Crystal & Symmetry & System & Theory & Remark & Result \\
\hline
Cs2Au & R3m & - & r²SCAN+rVV10 & - & interlayer slip barrier per unit area 0.08 meV/Å²; energy barrier for interlayer sliding at the more resistant gap if two exist 0.08 meV/Å² \\
monoclinic ZnNiCr4O8 & Cm, no. 8 & - & r²SCAN+U & - & E_hull 12 meV atom⁻¹; ρ 5.28 g/cm³ \\
monoclinic Rb2CeCu3Te5 & C2/m, no. 12 & - & HSE & - & calculated electronic band gap 0.0 eV \\
monoclinic Ru4Al13 & C2/m, no. 12 & - & r²SCAN & - & elastic stiffness C11 272 GPa; elastic stiffness C12 98.1 GPa; elastic stiffness C13 79.3 GPa; elastic stiffness C22 252 GPa; elastic stiffness C23 56.6 GPa; elastic stiffness C33 285 GPa \\
orthorhombic Ag4Bi2O5 & Pnna, no. 52 & at 300 K & r²SCAN & - & κ_lat 0.90 W/m-K; kL (no isotope scattering) 0.91 W/m-K; lattice thermal conductivity at a crystallite size of 100 nm 0.82 W/m-K; lattice component of thermal diffusivity 0.41 mm²/s; heat capacity at constant volume (Cv) 2.19 MJ/(m³ K); heat-capacity-weighted anharmonic phonon linewidth as a percentage of frequency 5.7 \\
rhombohedral BaAuZn2 & R3m, no. 160 & - & r²SCAN & - & occupation n_5p per Ba atom 6.0; occupied Ba 5p band center relative to the Fermi level -14.27 eV; occupation n_5d per Au atom 9.8; occupied Au 5d band center relative to the Fermi level -4.92 eV; occupation n_3d per Zn atom 10; occupied Zn 3d band center relative to the Fermi level -7.53 eV \\
rhombohedral Hf5Al2C3 & R-3m, no. 166 & - & r²SCAN & - & volume-normalized absorption cross section of a small nanosphere in water (400–700 nm) 15 μm²/μm³; volume-normalized absorption cross section of a small nanosphere in water (700–1350 nm) 6.6 μm²/μm³ \\
orthorhombic Li2Ru2Ge2B & Cmcm, no. 63 & - & r²SCAN & - & ρ 6.93 g/cm³; decomposition energy ΔEd (compound minus competing phases) 156 meV atom⁻¹; E_coh per atom 4.43 eV/atom; density of states at the Fermi level 0.22 per eV per atom \\
orthorhombic Te2SO7 & Pmn2_1, no. 31 & - & r²SCAN & - & refractive index for light polarized along the a axis 2.061; n (E ∥ b) 1.987; index of refraction for c-polarized light 2.027 \\
orthorhombic SnSbO4 & Cmmm, no. 65 & - & r²SCAN & - & rate of change of the band gap with pressure 9.0 meV/GPa; calculated band-gap deformation potential dE_g/d ln V -1.64 eV; calculated derivative of the smallest direct gap with respect to ln V -2.63 eV; bulk modulus of elasticity 182 GPa \\
monoclinic TlCl2Br & Cm, no. 8 & sheet, 1 layer & r²SCAN+D3(BJ) & - & cleaving energy 0.2 J m⁻² \\
trigonal NbV2Se4Te2 & P3m1, no. 156 & spins ferromagnetic & rev-vdW-DF2 & - & cell length a 3.401 Å; cell length c 20.47 Å; ρ 6.201 g/cm³; average nearest-neighbour interatomic distance 2.609 Å \\
GdCuGe & P63/mmc & (10-10) surface, ending in half a plane of Gd over CuGe & r²SCAN & - & average surface stress (fxx + fyy)/2 (positive in tension) 0.3 N/m \\
tetragonal La6InSn & P4/mmm, no. 123 & - & r²SCAN & - & occupation n_5p per In atom 2.2; occupied In 5p band center relative to the Fermi level -1.15 eV; occupation n_5s per Sn atom 1.3; occupied Sn 5s band center relative to the Fermi level -7.10 eV; occupation n_5p per Sn atom 2.9; occupied Sn 5p band center relative to the Fermi level -1.88 eV \\
rhombohedral ZrTa(PO4)3 & R3c, no. 161 & - & r²SCAN & - & vibrational frequency with the highest IR intensity 927 1/cm; highest infrared intensity among the vibrational modes 5832 km/mol; combined IR intensity of all vibrational modes 24179 km/mol; highest longitudinal-optic (LO) polar mode frequency 1270 1/cm \\
trigonal BaVAsO6 & P312, no. 149 & - & r²SCAN & - & E_hull 83 meV atom⁻¹; E_coh per atom 5.27 eV/atom; ρ 4.82 g/cm³ \\
orthorhombic Ru6GaAl5 & Immm, no. 71 & - & r²SCAN & - & B0 223 GPa \\
rhombohedral Ti2ZnC & R-3m, no. 166 & - & r²SCAN & - & volume-normalized absorption cross section of a small nanosphere in water (400–700 nm) 14 μm²/μm³; volume-normalized absorption cross section of a small nanosphere in water (700–1350 nm) 5.5 μm²/μm³ \\
monoclinic Ga4Ti5O16 & C2/m, no. 12 & - & r²SCAN & - & ρ 4.77 g/cm³; decomposition energy ΔEd (compound minus competing phases) 12 meV atom⁻¹; E_coh per atom 6.03 eV/atom \\
orthorhombic ordered Mo0.5W0.5Al2 & Cmmm, no. 65 & - & r²SCAN & - & ρ 7.067 g/cm³; average nearest-neighbour interatomic distance 2.676 Å; cell length a 4.555 Å; lattice constant b 8.774 Å; cell length c 4.558 Å; average Al-site bond length (10 nearest neighbors) 2.758 Å \\
monoclinic YAsS2 & Cm, no. 8 & - & PET-MAD-S 1.6+D3(BJ) (machine-learned potential) & - & B0 35 GPa \\
tetragonal LaIn(AsO4)2 & I-4, no. 82 & at 300 K & r²SCAN & - & a-axis lattice thermal conductivity 2.2 W/m-K; lattice thermal conductivity along the b axis 2.2 W/m-K; lattice thermal conductivity along [001] 1.3 W/m-K \\
NiV2S5 & Cmcm & - & HSE & - & largest unsigned sphere-projected magnetic moment among vanadium sites 0.96 μB; largest unsigned sphere-projected magnetic moment among sulfur sites 0.15 μB \\
amorphous Sb24As17Se51Te8 & - & - & r²SCAN+rVV10 & a learned potential made the glass & harmonic specific heat at 100 K 0.204 J/(g K); harmonic specific heat at 150 K 0.234 J/(g K); harmonic specific heat at 200 K 0.248 J/(g K); harmonic specific heat at 250 K 0.256 J/(g K); harmonic specific heat at 300 K 0.260 J/(g K); harmonic specific heat at 400 K 0.264 J/(g K) \\
rhombohedral SrCaMg2In4 & R-3m, no. 166 & - & r²SCAN & - & B0 34 GPa \\
trigonal CsLiOsCl6 & P312, no. 149 & - & r²SCAN+rVV10 shifted to the HSE06 gap & - & calculated optical absorption onset relative to Eg 0.06 eV; direct-transition absorption onset at α = 10 × 10⁴ cm⁻¹ 1.62 eV; absorption coefficient at 589 nm from direct transitions 0.00 per μm; ideal PCE at 0.5 μm absorber thickness (direct transitions only) 11.1 % \\
hexagonal Cu5In & P-62m, no. 189 & (10-10) face, 11.9 Å film & r²SCAN+D3(BJ)-ATM & - & γ_surf 1.9 J m⁻² \\
Al2GeO5 & Cmcm & (010) surface, ending in 2 O over 2 Al & r²SCAN & - & occupied surface-state energy referenced to the valence band top 0.52 eV; offset of the empty surface band minimum below the bulk CBM 0.43 eV; average surface stress (fxx + fyy)/2 (positive in tension) 1.8 N/m \\
MnTeO4 & P21/c & - & r²SCAN+U & - & B0 146 GPa \\
alpha-CrPO4 & - & - & r²SCAN+U & without LO-TO splitting & ω_max(Γ) 1191 1/cm \\
monoclinic Ba4P2O & P2_1/c, no. 14 & - & HSEsol & - & net magnetic moment μ 0.0 μB/atom \\
triclinic Cu2Ti3V(PO4)6 & P1, no. 1 & - & r²SCAN+U & - & plasma frequency ωp 0.24 eV; r.m.s. Fermi speed 0.34 ×10⁵ m/s; ρλ 320 ×10⁻¹⁶ Ω m²; ωp,min 0.11 eV; maximum plasma energy ħω_p 0.36 eV; ρλ product along the best axis 145 ×10⁻¹⁶ Ω m² \\